{"formula": "TaSi7C8", "sg": "P3m1, trigonal", "xc": "PET-OMat-S (machine-learned potential)", "unit cell volume (Z = 1) [Å³]": 175.4}